DFT results

TlAg2GaF6 (R-3) | r2SCAN | Tl 6s PDOS per atom integrated over occupied states 1.9 | Tl 6s-band center vs. VBM (occupied states) -2.19 eV | Tl 6p PDOS per atom integrated over occupied states 0.4 | Tl 6p-band center vs. VBM (occupied states) -3.40 eV | Ag 4d PDOS per atom integrated over occupied states 9.9 | Ag 4d-band center vs. VBM (occupied states) -0.50 eV
Sr2ZrTaO6 (C2/m) | r2SCAN | wavelength of the reflectance dip 660 nm | reflectivity at the dip wavelength 1 %
K2CuSb (Cmcm) | r²SCANh | formation energy from the elements -0.4 eV/atom
LiNbSeS (P-3m1) | r2SCAN | E_above_hull 10 meV atom⁻¹ | energy of cohesion 4.74 eV/atom | crystallographic density D_x 5.14 g/cm3
CdRhPuO6 (P-31c) | r2SCAN | electron effective mass in the ab plane 5.0 m_e
KTmMgBr6 (P-31c) | r²SCAN+rVV10 shifted to the HSE06 gap | n_∞ 1.76 | optical permittivity ε_opt 3.10 | refractive index at 589 nm 1.79 | long-wavelength refractive-index anisotropy 0.017 | birefringence (λ = 589 nm) 0.020 | V-number 34
Na3YIn2O6 (C2/m) | r2SCAN | electron band mass 0.36 m_e
NbW (Fd-3m) | HSEsol (remark: doubtful: it includes the strain energy of another functional's geometry) | E − E(Cmmm) -19.70 meV atom⁻¹
MnN (P-62m) | SevenNet-0 (machine-learned potential) | wavenumber of the lowest-lying optical phonon at the Brillouin zone centre (negative if imaginary) 55.53 cm^-1
ScCo3B (Pm-3m) | r2SCAN | total magnetic moment per atom 0.1 Bohr magnetons per atom
CaAcSnN3 (Pmmn) | r2SCAN | E_above_hull 20 meV atom⁻¹ | energy of cohesion 4.69 eV/atom | crystallographic density D_x 7.13 g/cm3 | formation energy E_f calculated with spin–orbit coupling (SOC) -0.810 eV/atom
Ti2CoPt (P2/m) | r2SCAN | shear modulus G 61.9 GPa | Young's modulus (Y) 166 GPa | Poisson ratio (ν) 0.34 | crystallographic density D_x 10.1 g/cm3 | inverse volume compressibility 168 GPa | A^U 0.30
CuAlGeSe4 (I-4), mobile electrons | HSE06 + spin-orbit coupling | thermopower S with 1e+18 carriers/cm³ at 900 K -652 μV/K | thermopower S with 1e+19 carriers/cm³ at 900 K -454 μV/K | thermopower S with 1e+20 carriers/cm³ at 900 K -263 μV/K | thermopower S with 1e+21 carriers/cm³ at 900 K -108 μV/K
ordered Ga0.25Al0.75As0.25Sb0.75 (Amm2), under an applied pressure of 2 GPa | PBEsol | wavenumber of the lowest-lying optical phonon at the Brillouin zone centre (negative if imaginary) 39.71 cm^-1
M-YNbO4, Y self-interstitial (Y(i)) | HSE06 | triple donor level (2+/3+) above E_v 3.52 eV | triple donor level (2+/3+) below E_c 1.71 eV | triple acceptor level (3−/2−) above E_v 5.01 eV | triple acceptor level (3−/2−) below E_c 0.23 eV
Zn5Al4 (I4/mmm) | r2SCAN | mean atoms-in-molecules (AIM) basin volume for Zn 16.1 Å³ | mean atoms-in-molecules (AIM) basin volume for Al 14.0 Å³